Simulation summary

1. MgAgAs-type PtLuSb: hybrid DFT (HSE06) calculated bandgap 0.34 eV